We ran optB88-vdW on Ni<sub>2</sub>CuAl<sub>2</sub> (P3m1) and found that its cell volume V (Z = 1) is 67.87 Å³.
We ran LDA on ordered Sn<sub>1.5</sub>Ge<sub>0.5</sub>Pb<sub>5</sub> (R3m) and found that its cell volume V (hexagonal axes, 42 atoms) is 1589 Å³.
When Fe<sub>2</sub>Ru<sub>9</sub>Ag (P4/mmm) is calculated with PBEsol, the cell volume V (Z = 1) is 157.3 Å³.
When TaP (P-6m2) is calculated with r2SCAN, the cell volume V (Z = 1) is 31.56 Å³.
We ran r2SCAN on CrNi2Ir (P4/mmm) and found that its cell volume V (4 atoms) is 47.92 Å³.
When cubic double perovskite Cs<sub>2</sub>BiAuBr<sub>6</sub> is calculated with r2SCAN, the cell volume V (Z = 4) is 1451 Å³.
When CaPtAu<sub>2</sub> (P4/mmm) is calculated with optPBE-vdW, the cell volume V (4 atoms) is 76.12 Å³.
We ran PBEsol on BaSbO<sub>2</sub>Cl (Cmcm) and found that its cell volume V (20 atoms) is 406.9 Å³.